Computed values

- Ti₃Au₂Pb (P4/mmm, no. 123): DFT-HSE06 calculated energy gap 0.00 eV
- CuAlZrS4 (Imma): r²SCAN + spin-orbit coupling (remark: The undoped crystal's own electrons and holes change the coefficient by 10 μV/K or more up to 10¹⁸ per cm³ at 300 K, up to 10¹⁹ at 600 K and up to 10²⁰ at 900 K, and the second set's often at heavier doping and lower temperature too. Those values, of which some even have their sign reversed, hang on the gap, and on giving electrons and holes the same relaxation time. r2SCAN usually makes a gap too narrow. HSE06 gives these bands a gap of 0.86 eV) Sc (undoped, 300 K) -55 uV/K, Sc (undoped, 600 K) 25 uV/K, Sc (undoped, 900 K) 57 uV/K
- RbKTl2Cl4 (P2/m): DFT-PBEsol incompressibility 20 GPa
- LaMgRh4 (F-43m): DFT-r2SCAN spectral position of the reflectivity minimum 510 nm, reflectance at the dip 54 %
- Ca₂MgIn₆ (P6/mmm, no. 191): DFT-r2SCAN Vzz at the Ca nucleus 0.08 ×10²¹ V/m², electric field gradient asymmetry η at the calcium nucleus 0.00, Ca quadrupolar coupling magnitude 0.081 MHz, highest Ca NQR frequency 0.017 MHz, Vzz at the Mg nucleus -0.25 ×10²¹ V/m², electric field gradient asymmetry η at the magnesium nucleus 0.00
- Y₂PtCuAl₄ (Amm2, no. 38), constrained to the Sc₂PtCuAl₄ lattice: TM mean density of states in a window of roughly ±0.2 eV centred on EF 0.269 states/eV per atom
- Cs₂AlH₅ (P4/mmm, no. 123): DFT-r2SCAN atomic volume 19.9 Å³/atom
- MnCl₂·H₂O (Pnma, no. 62): r²SCAN+U+rVV10 me* along b 0.78 m₀, electron effective mass along [100] 20 m₀
- WO3 (Im-3): r²SCAN + spin-orbit coupling (remark: The undoped crystal's own electrons and holes change the coefficient by 10 μV/K or more up to 10¹⁹ per cm³ at 900 K, and the second set's often at heavier doping and lower temperature too. Those values, of which some even have their sign reversed, hang on the gap, and on giving electrons and holes the same relaxation time. r2SCAN usually makes a gap too narrow. HSE06 gives these bands a gap of 1.89 eV) σ/τ at zero doping and T = 600 K 0.00074 ×10¹⁸ per Ω m s, σ/τ at zero doping and T = 900 K 0.047 ×10¹⁸ per Ω m s
- SrCd(SeO₃)₂ (P2₁/c, no. 14): r²SCAN + spin-orbit coupling r2SCAN Eg w/ SOC 4.73 eV
- AgCu₅F₁₂ (P1̄, no. 2): DFT-r2SCAN atomic volume 12.0 Å³/atom
- Y2SiTe (R-3m): r²SCAN+rVV10 4d orbital population per Y atom (occupied states) 2.0, EF-referenced center of mass of the occupied Y 4d partial DOS -2.34 eV, 3p orbital population per Si atom (occupied states) 3.3, EF-referenced center of mass of the occupied Si 3p partial DOS -1.28 eV, 5s orbital population per Te atom (occupied states) 1.7, EF-referenced center of mass of the occupied Te 5s partial DOS -11.70 eV
- Ca₂Pd₄Sn₃Ge (P4̄m2, no. 115): DFT-r2SCAN density of states at the Fermi energy including spin-orbit interaction 0.43 per eV per atom
- Fe₇GaAl₄ (P3̄m1, no. 164): DFT-r2SCAN Vzz at the Ga nucleus 5.13 ×10²¹ V/m², electric field gradient asymmetry η at the gallium nucleus 0.00, Ga quadrupolar coupling magnitude 21.2 MHz, highest Ga NQR frequency 10.6 MHz
- Ca₂NiPd₃ (R3̄m, no. 166): DFT-r2SCAN magnetic moment 0.05 Bohr magnetons per atom
- stannite Cu₂CdSnSe₄ (I4̄2m, no. 121), interstitial hydrogen, growth conditions giving the lowest defect formation energy: r²SCAN with HSE06 band edges formation energy with the Fermi level at midgap 1.32 eV
- NaAuNpSe₃ (Cmcm, no. 63): r²SCAN+rVV10 magnitude of ms(Np) with SOC 2.95 Bohr magnetons, total spin mag. moment incl. SO coupling 2.88 μB per formula unit
- chalcopyrite CdSnP₂, (213) surface plane: r²SCAN+rVV10 (remark: may be polar) surface formation energy 0.96 J m-2
- NbRuPt2 (P4/mmm): DFT-r2SCAN Vzz at the Nb nucleus 0.43 ×10²¹ V/m², electric field gradient asymmetry η at the niobium nucleus 0.00, Nb quadrupolar coupling magnitude 3.35 MHz, highest Nb NQR frequency 0.558 MHz, electric field gradient asymmetry η at the ruthenium nucleus 0.00
- CaPdGa₂ (Cmcm, no. 63): DFT-r2SCAN ρλ figure of merit along the worst transport axis 16.4 ×10⁻¹⁶ Ω m²
- CsTa₁₃GaBi₄ (P4mm, no. 99): DFT-r2SCAN incompressibility 58 GPa
- SrFe4Sb12 (Im-3): DFT-r2SCAN mean linear thermal expansivity at 100 K 9.6 ppm/°C, mean linear thermal expansivity at 200 K 12.7 ppm/°C, mean linear thermal expansivity at room temperature 13.5 ppm/°C, mean linear thermal expansivity at 400 K 13.8 ppm/°C, mean linear thermal expansivity at 500 K 13.9 ppm/°C, mean linear thermal expansivity at 700 K 14.1 ppm/°C
- tetradymite (Bi₂Te₂S) (R3̄m, no. 166), interstitial hydrogen: a hydrogen-like model (on r²SCAN+rVV10's band mass) (remark: a hydrogen-like estimate) min(ET − EV, EC − ET) for the deepest defect level 0.00 eV, donor energy level below the bottom of the conduction band 0.00 eV
- BiNiIO₆ (P3̄1c, no. 163), at 300 kelvin: DFT-r2SCAN a-axis phonon thermal conductivity κph 5.0 W/mK, lattice contribution to the b-axis thermal conductivity 5.0 W/mK, lattice part of the thermal conductivity along c 4.3 W/mK